DFT results

* IrO2 in P4_2/mnm, No. 136: r2SCAN meta-GGA density of states N(E) averaged over approximately E_F ± 0.2 eV 0.491 states/eV per atom